Computed values

Q: What does r²SCAN+rVV10 give for rhombohedral CsPuSeS [R3m, rhombohedral]?
A: The valence band effective density of states Nv at 300 K is 2.7e+19 cm⁻³, the energy offset ΔE to the next same-spin valence band is 0.48 eV and the energy separation between the spin-up and spin-down valence-band maxima is 1.78 eV.

Task: estimate the r²SCAN+U result for CuNiFe4O8 [C2/m].
Answer: valence band effective density of states Nv at 300 K 1.1e+20 cm⁻³, energy offset ΔE to the next same-spin valence band 1.13 eV and energy separation between the spin-up and spin-down valence-band maxima 0.50 eV

Task: estimate the r²SCAN+U result for monoclinic RbLiUCl5 [C2/c, monoclinic].
Answer: valence band effective density of states Nv at 300 K 9.2e+20 cm⁻³ and energy offset ΔE to the next same-spin valence band 0.00 eV

Q: What does r²SCAN+U+rVV10 give for monoclinic RbMgVI6 [C2, monoclinic]?
A: The valence band effective density of states Nv at 300 K is 8.4e+19 cm⁻³, the energy offset ΔE to the next same-spin valence band is 0.09 eV and the energy separation between the spin-up and spin-down valence-band maxima is 0.12 eV.

Task: estimate the r²SCAN+U result for rhombohedral AcCo2PaO6 [R-3, rhombohedral].
Answer: valence band effective density of states Nv at 300 K 1.3e+20 cm⁻³, energy offset ΔE to the next same-spin valence band 0.00 eV and energy separation between the spin-up and spin-down valence-band maxima 0.17 eV

Q: What does r²SCAN+U give for monoclinic Ac3MnGa2O9 [C2/m, monoclinic]?
A: The valence band effective density of states Nv at 300 K is 1.7e+19 cm⁻³, the energy offset ΔE to the next same-spin valence band is 1.76 eV and the energy separation between the spin-up and spin-down valence-band maxima is 1.83 eV.

Task: estimate the r²SCAN+U result for LaCe2O4Br [P2/m].
Answer: valence band effective density of states Nv at 300 K 9e+20 cm⁻³, energy offset ΔE to the next same-spin valence band 0.01 eV and energy separation between the spin-up and spin-down valence-band maxima 2.61 eV

Task: estimate the r²SCAN+rVV10 result for tetragonal KCeTe4 [P4/nbm, tetragonal].
Answer: valence band effective density of states Nv at 300 K 8.2e+19 cm⁻³, energy offset ΔE to the next same-spin valence band 0.01 eV and energy separation between the spin-up and spin-down valence-band maxima 0.01 eV

Task: estimate the r²SCAN+rVV10 result for triclinic C14H34B18CoOS4 [P1, triclinic].
Answer: valence band effective density of states Nv at 300 K 2.3e+20 cm⁻³, energy offset ΔE to the next same-spin valence band 0.79 eV and energy separation between the spin-up and spin-down valence-band maxima 0.87 eV

Q: What does r²SCAN+U give for monoclinic NiTi2O2(PO4)2 [P21/c, monoclinic]?
A: The valence band effective density of states Nv at 300 K is 5.5e+20 cm⁻³, the energy offset ΔE to the next same-spin valence band is 0.00 eV and the energy separation between the spin-up and spin-down valence-band maxima is 0.16 eV.

Task: estimate the r²SCAN+U result for monoclinic Fe6O7F5 [Pm, monoclinic].
Answer: valence band effective density of states Nv at 300 K 9.5e+19 cm⁻³, energy offset ΔE to the next same-spin valence band 0.16 eV and energy separation between the spin-up and spin-down valence-band maxima 0.09 eV

Q: What does r2SCAN give for cubic Eu2Hf2O7 [Fd-3m, cubic]?
A: The valence band effective density of states Nv at 300 K is 2.6e+20 cm⁻³, the energy offset ΔE to the next same-spin valence band is 0.00 eV and the energy separation between the spin-up and spin-down valence-band maxima is 0.41 eV.

Task: estimate the r²SCAN+rVV10 result for RbCdPuTe3 [Cmcm].
Answer: valence band effective density of states Nv at 300 K 6.9e+18 cm⁻³, energy offset ΔE to the next same-spin valence band 0.20 eV and energy separation between the spin-up and spin-down valence-band maxima 0.65 eV

Task: estimate the r²SCAN+U result for triclinic CaCrAmO4 [P-1, triclinic].
Answer: valence band effective density of states Nv at 300 K 1.6e+21 cm⁻³, energy offset ΔE to the next same-spin valence band 0.01 eV and energy separation between the spin-up and spin-down valence-band maxima 0.02 eV

Q: What does r²SCAN+U give for SrHfVO5 [C2/c]?
A: The valence band effective density of states Nv at 300 K is 1.2e+20 cm⁻³, the energy offset ΔE to the next same-spin valence band is 0.19 eV and the energy separation between the spin-up and spin-down valence-band maxima is 2.28 eV.

Q: What does r2SCAN give for CdRhF6 [R-3]?
A: The valence band effective density of states Nv at 300 K is 1.8e+21 cm⁻³, the energy offset ΔE to the next same-spin valence band is 0.00 eV and the energy separation between the spin-up and spin-down valence-band maxima is 0.33 eV.

Q: What does r2SCAN give for monoclinic Ag2ZrF7 [C2/c, monoclinic]?
A: The valence band effective density of states Nv at 300 K is 2.3e+20 cm⁻³, the energy offset ΔE to the next same-spin valence band is 0.00 eV and the energy separation between the spin-up and spin-down valence-band maxima is 0.14 eV.

Q: What does r²SCAN+rVV10 give for rhombohedral NaLi2NpI6 [R3, rhombohedral]?
A: The valence band effective density of states Nv at 300 K is 2e+20 cm⁻³, the energy offset ΔE to the next same-spin valence band is 0.06 eV and the energy separation between the spin-up and spin-down valence-band maxima is 1.16 eV.

Q: What does r2SCAN give for InRuF6 [R-3]?
A: The valence band effective density of states Nv at 300 K is 2.2e+21 cm⁻³, the energy offset ΔE to the next same-spin valence band is 0.00 eV and the energy separation between the spin-up and spin-down valence-band maxima is 0.43 eV.

Q: What does r2SCAN give for orthorhombic Rb2Ni2CoS4 [Fmmm, orthorhombic]?
A: The valence band effective density of states Nv at 300 K is 2e+20 cm⁻³, the energy offset ΔE to the next same-spin valence band is 0.67 eV and the energy separation between the spin-up and spin-down valence-band maxima is 0.54 eV.

Task: estimate the r²SCAN+U result for Fe3VSb2(PO4)6 [P1].
Answer: valence band effective density of states Nv at 300 K 1e+21 cm⁻³, energy offset ΔE to the next same-spin valence band 0.05 eV and energy separation between the spin-up and spin-down valence-band maxima 1.52 eV

Q: What does r²SCAN+rVV10 give for monoclinic Na2TlGdI6 [C2, monoclinic]?
A: The valence band effective density of states Nv at 300 K is 4.7e+19 cm⁻³, the energy offset ΔE to the next same-spin valence band is 0.23 eV and the energy separation between the spin-up and spin-down valence-band maxima is 0.03 eV.

Q: What does r²SCAN+U give for monoclinic CoTi2O2(PO4)2 [P21/c, monoclinic]?
A: The valence band effective density of states Nv at 300 K is 5.7e+20 cm⁻³, the energy offset ΔE to the next same-spin valence band is 0.00 eV and the energy separation between the spin-up and spin-down valence-band maxima is 0.18 eV.

Task: estimate the r²SCAN+U result for triclinic TlAg2UCl8 [P-1, triclinic].
Answer: valence band effective density of states Nv at 300 K 2.4e+20 cm⁻³, energy offset ΔE to the next same-spin valence band 0.52 eV and energy separation between the spin-up and spin-down valence-band maxima 0.02 eV